{"formula": "TmAg2In", "sg": "Fm-3m", "xc": "HSE06 hybrid DFT", "remark": "other calculations of this phase find no net moment", "M_tot per f.u. [μ_B]": 1.7}
{"formula": "ScSe3", "sg": "Cmcm", "xc": "vdW-DF-cx", "M_tot per f.u. [μ_B]": 0.00}
{"formula": "Sc₂CSe", "sg": "R3̄m, rhombohedral", "xc": "r2SCAN meta-GGA", "M_tot per f.u. [μ_B]": 0.00}
{"formula": "GdScB₄", "sg": "P6/mmm, hexagonal", "xc": "r2SCAN meta-GGA", "M_tot per f.u. [μ_B]": 7.39}
{"formula": "TiCr2Ga6", "sg": "C222", "xc": "DFT (PBE)", "remark": "another spin order may be lower", "M_tot per f.u. [μ_B]": 5.18}
{"formula": "Ti₄Ir₂Co", "sg": "R3̄m, rhombohedral", "xc": "DFT (PBEsol)", "M_tot per f.u. [μ_B]": 0.37}
{"formula": "CsNaBiF₇", "sg": "R3m, rhombohedral", "xc": "HSEsol", "M_tot per f.u. [μ_B]": 0.00}
{"formula": "InGeSe₃", "sg": "P3̄1m, trigonal", "xc": "r2SCAN+rVV10", "M_tot per f.u. [μ_B]": 0.00}
{"formula": "FeBrF₂", "sg": "P4/nmm, tetragonal", "xc": "r2SCAN+U", "M_tot per f.u. [μ_B]": 0.00}
{"formula": "Ba₃Ge₂C₆H₃", "sg": "R3m, rhombohedral", "xc": "r2SCAN meta-GGA", "M_tot per f.u. [μ_B]": 0.00}
{"formula": "HfTiN₂", "sg": "R3̄m, rhombohedral", "xc": "r2SCAN meta-GGA", "M_tot per f.u. [μ_B]": 0.00}
{"formula": "KCoHf₂F₁₁", "sg": "C2/m, monoclinic", "xc": "PBE+U", "remark": "another spin order may be lower", "M_tot per f.u. [μ_B]": 3.0}
{"formula": "CsCl-type cobalt monosilicide", "sg": "Pm3̄m, cubic", "xc": "DFT (PBE)", "remark": "doubtful", "M_tot per f.u. [μ_B]": 0.61}
{"formula": "MgAg5VO6", "sg": "P-31c", "xc": "r2SCAN meta-GGA", "M_tot per f.u. [μ_B]": 0.00}
{"formula": "S₂Br", "sg": "Pban, orthorhombic", "xc": "r2SCAN+D4", "M_tot per f.u. [μ_B]": 0.00}
{"formula": "gadolinium scandate", "sg": "Pnma, orthorhombic", "xc": "DFT (PBE)", "remark": "other calculations of this phase find no net moment", "M_tot per f.u. [μ_B]": 7.0}
{"formula": "NiGaF₆", "sg": "R3̄, rhombohedral", "xc": "HSE06 hybrid DFT", "remark": "doubtful: a missing or small moment may come from starting with too little spin, or none; other calculations of this phase find no net moment", "M_tot per f.u. [μ_B]": 1.00}
{"formula": "Co₃Pd₅", "sg": "P4/mmm, tetragonal", "xc": "DFT (PBEsol)", "M_tot per f.u. [μ_B]": 7.51}
{"formula": "AcAgO₂", "sg": "R3̄m, rhombohedral", "xc": "r2SCANh", "M_tot per f.u. [μ_B]": 0.00}
{"formula": "MnRuP4", "sg": "P2/m", "xc": "DFT (PBEsol)", "remark": "another spin order may be lower", "M_tot per f.u. [μ_B]": 0.97}
{"formula": "FeAg₃", "sg": "Pm3̄m, cubic", "xc": "PW91", "remark": "not the ground state", "M_tot per f.u. [μ_B]": 2.94}
{"formula": "Na₃Mn₂BiO₆", "sg": "C2/m, monoclinic", "xc": "PBE0-1/3", "M_tot per f.u. [μ_B]": 0.00}
{"formula": "Zr3Tl2B4", "sg": "P-6m2", "xc": "r2SCAN meta-GGA", "M_tot per f.u. [μ_B]": 0.00}
{"formula": "GdWO₄", "sg": "Cmmm, orthorhombic", "xc": "TASK", "remark": "another spin order may be lower", "M_tot per f.u. [μ_B]": 8.00}